Simulation summary

Bi1 Na1 O2 in C2/c
functional: HSE06
unit cell volume (16 atoms): 253.4 Å³

Sb2Se in P-3m1
functional: r2SCAN+D4
unit cell volume: 263.2 Å³
number of atoms in the cell: 9

PtPdBr8 in Imm2
functional: PET-MAD-S 1.6 (machine-learned potential)
unit cell volume: 549.8 Å³
number of formula units Z: 2
volume per atom: 27.49 Å³

La2 O2 Sb2 Ti1 Zn1 in P-4m2
functional: r2SCAN
unit cell volume: 173.6 Å³
number of atoms in the cell: 8

Mo1 Nb3 Ta2 W6 in Immm
functional: HISS
unit cell volume: 393.4 Å³
number of atoms in the cell: 24

Li4NaF5 in I4/mmm
functional: SevenNet-l3i5 (machine-learned potential)
unit cell volume: 192.9 Å³
number of formula units Z: 2

SrCu2As2 in I4/mmm
functional: r2SCAN
unit cell volume: 189.1 Å³
number of atoms in the cell: 10

Au1 K3 Li2 in P4/nmm
functional: r2SCAN
unit cell volume: 549.5 Å³
number of atoms in the cell: 12
volume per atom: 45.79 Å³

Al5 As1 N2 P2 in I-4m2
functional: HSE06
unit cell volume: 320.0 Å³
number of atoms in the cell: 20

Cr1 Ge2 in I4/mmm
functional: r2SCAN
unit cell volume: 81.66 Å³
number of formula units Z: 2

body-centered cubic La
functional: CHGNet 0.3.0 (machine-learned potential)
unit cell volume (2 atoms): 74.99 Å³
volume per atom: 37.49 Å³

Cu1 Se2 Te1 in Cm
functional: r2SCAN+rVV10
unit cell volume: 402.7 Å³
number of formula units Z: 4

S1 Te2 Zn3 in P-3m1
functional: MS-B86bl
unit cell volume (Z = 1): 125.1 Å³
volume per atom: 20.86 Å³

Cl3 I1 Mo1 O1 in P1
functional: rev-vdW-DF2
unit cell volume: 149.5 Å³
number of atoms in the cell: 6
volume per atom: 24.91 Å³

YCuP in P-6m2
functional: HISS
unit cell volume: 52.55 Å³
number of atoms in the cell: 3

NiGe in F-43m
functional: MACE-MPA-0 (machine-learned potential)
unit cell volume: 154.6 Å³
number of atoms in the cell: 8

Ag2 Al1 Cu1 S4 in I-4
functional: PET-MAD-S 1.6 (machine-learned potential)
unit cell volume: 329.8 Å³
number of atoms in the cell: 16

Au1 Ge1 Sr1 Zn2 in I4mm
functional: r2SCAN
unit cell volume (Z = 2): 204.8 Å³

In2 N5 Sc3 in C2/m
functional: HSE06
unit cell volume: 235.7 Å³
number of formula units Z: 2

Ba12 Hg1 O18 Pt5 in P-1
functional: HSE06
unit cell volume (36 atoms): 641.2 Å³
volume per atom: 17.81 Å³

F6 Ge1 Zn1 in R-3
functional: r2SCAN
unit cell volume (hexagonal axes, 24 atoms): 282.7 Å³
volume per atom: 11.78 Å³

B12OS in R3m
functional: r2SCAN+rVV10
unit cell volume (hexagonal axes): 335.2 Å³
number of formula units Z: 3

Ba5 O6 in I4mm
functional: r2SCAN
unit cell volume: 451.0 Å³
number of atoms in the cell: 22
volume per atom: 20.50 Å³

In1 O3 Sc1 in P6<sub>3</sub>/mmc
functional: LDA
unit cell volume (Z = 2): 123.2 Å³

Al3 Gd1 Ni2 in P6/mmm
functional: r2SCAN
unit cell volume: 285.1 Å³
number of formula units Z: 3
volume per atom: 15.84 Å³

LaSc2InN in P4/mmm
functional: r2SCAN+D3(BJ)-ATM
unit cell volume (Z = 1): 104.7 Å³

Fe2Co3Sn in P-3m1
functional: r2SCAN
unit cell volume: 76.35 Å³
number of atoms in the cell: 6
volume per atom: 12.72 Å³

wurtzite ZnO in P6<sub>3</sub>mc
functional: PBEsol
unit cell volume: 47.16 Å³
number of atoms in the cell: 4

C1 Si5 in Imm2
functional: PET-OMAD-S (machine-learned potential)
unit cell volume (12 atoms): 194.0 Å³

SrSn3S4 in R3
functional: r2SCANh
unit cell volume (hexagonal axes, Z = 3): 660.2 Å³

Ni9 Pt2 Sb1 in P4/mmm
functional: r2SCAN
unit cell volume (Z = 1): 145.3 Å³

WMoS4 in Pmmn
functional: rev-vdW-DF2
unit cell volume (12 atoms): 215.5 Å³